DFT results

Q: What does DFT-r2SCAN give for monoclinic Mg3Si2As4 (#15)?
A: The C11 is 102 GPa, the C12 is 27.5 GPa, the C13 is 36.6 GPa, the C22 is 105 GPa, the C23 is 36.8 GPa and the C33 is 111 GPa.

Task: estimate the DFT-PBEsol result for trigonal K3LuTa2O8 (#164) (keeping the K3LuV2O8 lattice).
Answer: lowest q = 0 optical phonon frequency ν_opt (minus sign if imaginary) -56.69 cm^-1, ε∞ (isotropic average) 3.392, isotropically averaged refractive index n(λ → ∞) 1.842 and optical anisotropy Δn (ne − no) 0.062

Task: estimate the DFT-r2SCAN result for the neutral Cd vacancy (V_Cd) in tetragonal ordered CdSn0.5Ge0.5P2 (#82) (2a site (0, 0, 0), Cd-rich conditions).
Answer: unrelaxed defect formation energy 3.53 eV and change in total magnetic moment 0.0 μ_B

Q: What does r2SCAN+D4 give for a (001)-oriented surface of I-Cu2MoS4 (#121)?
A: The surface ionization energy is 5.9 eV.